{"formula": "MoPd₃Rh₅", "sg": "Imm2, No. 44", "xc": "HSEsol", "electronic density of states near the Fermi level (within about 0.2 eV) [states/eV per atom]": 0.674}
{"formula": "Ti₆V₆Cr₂Cu", "sg": "Fmmm, No. 69", "xc": "DFT (PBEsol)", "cell volume per atom [Å³/atom]": 13.9}
{"formula": "CsAg₂CdF₅", "sg": "Immm, No. 71", "xc": "r2SCAN meta-GGA", "cell volume per atom [Å³/atom]": 17.6}
{"formula": "Ba₄InNbO₈", "sg": "Cmmm, No. 65", "xc": "r2SCAN meta-GGA", "high-frequency dielectric constant ε_∞": 4.20, "ionic contribution to the dielectric constant": 21.7, "n": 2.05, "linear birefringence": 0.025, "optical reflectivity at photon energies below E_g": 0.119, "optical polarizability [Å³ per formula unit]": 28.6}
{"formula": "HoPt₂In", "sg": "P6₃/mmc, No. 194", "xc": "r2SCAN meta-GGA", "partial DOS of Ho 5d states at E_F per eV and Ho atom": 0.59, "partial DOS of Pt 5d states at E_F per eV and Pt atom": 0.23, "partial DOS of In 5s states at E_F per eV and In atom": 0.047, "partial DOS of In 5p states at E_F per eV and In atom": 0.77}
{"formula": "C12H8Br2CoN4", "sg": "Pnnm", "xc": "r2SCAN+rVV10", "N_V (300 K) [cm⁻³]": 3.5e+20, "spacing between the uppermost valence band and the next one of like spin [eV]": 0.00, "energy separation between the spin-up and spin-down valence-band maxima [eV]": 0.01}
{"formula": "Ir3ZnAl2", "sg": "P4/mmm", "xc": "r2SCAN meta-GGA", "Ir 5d orbital occupancy per atom": 8.3, "centre of gravity of the occupied Ir 5d states with respect to the Fermi energy [eV]": -3.16, "Zn 3d orbital occupancy per atom": 10, "centre of gravity of the occupied Zn 3d states with respect to the Fermi energy [eV]": -7.19, "Al 3p orbital occupancy per atom": 2.2, "centre of gravity of the occupied Al 3p states with respect to the Fermi energy [eV]": -4.94}
{"formula": "RaSnF₄", "sg": "P4/nmm, No. 129", "xc": "r2SCAN+rVV10", "distance to the convex hull [meV atom⁻¹]": 0.0, "atomization energy per atom [eV/atom]": 4.80, "crystal density [g/cm^3]": 6.65, "E_form (SOC) [eV/atom]": -3.341}
{"formula": "Sc₄SiSeS₂", "sg": "P2/m, No. 10", "xc": "r2SCAN meta-GGA", "elastic stiffness C11 [GPa]": 168, "elastic stiffness C12 [GPa]": 48.8, "elastic stiffness C13 [GPa]": 56.7, "elastic stiffness C22 [GPa]": 165, "elastic stiffness C23 [GPa]": 59.9, "elastic stiffness C33 [GPa]": 156}
{"formula": "zinc-blende beryllium selenide", "case": "(111) in-plane biaxial strain of +2.4%", "xc": "r2SCAN meta-GGA", "lowest optical phonon frequency at Γ (imaginary shown as negative) [cm^-1]": 456.6}
{"formula": "Hf₂Ni₂Sn", "sg": "P4/mbm, No. 127", "xc": "r2SCAN meta-GGA", "small-sphere absorption in water over the 400–700 nm range [μm²/μm³]": 13, "small-sphere absorption in water over the 700–1350 nm range [μm²/μm³]": 3.9}
{"formula": "LaY₂Mg₅", "sg": "I4/mmm, No. 139", "xc": "r2SCAN meta-GGA", "E_f [eV/atom]": -0.11}